{"compound": "Pb2O3", "space_group": "P21/c", "method": "r2SCAN meta-GGA", "unit cell volume [Å³]": 312.6, "number of atoms in the cell": 20}
{"compound": "copper", "method": "DFT (PBEsol)", "unit cell volume (4 atoms) [Å³]": 45.82}